Simulation summary

- Sr4PI5 in C2/m, temperature: 300: self-consistent phonons (a learned potential corrected by r2SCAN, on DFT's structure as the potential relaxed it when warm) static frequency of the softest supercell mode at 300 K from SCPH with an r2SCAN-corrected MLIP 10 cm⁻¹, lowest static phonon frequency among unit-cell-doubling modes at 300 K from SCPH using an r²SCAN-corrected interatomic potential 17 cm⁻¹, static-limit frequency of the softest q = 0 optical phonon at 300 K from SCPH with a machine-learned force field corrected to r²SCAN 30 cm⁻¹, lattice anharmonicity σ for thermal plus zero-point displacements at 300 K by SCPH with an r2SCAN-corrected machine-learning force field 0.25, vibrational free energy at 300 K from SCPH with an r2SCAN-corrected potential -71.3 meV per atom, vibrational entropy at 300 K from SCPH with an r2SCAN-corrected machine-learning potential 484 J/(mol K)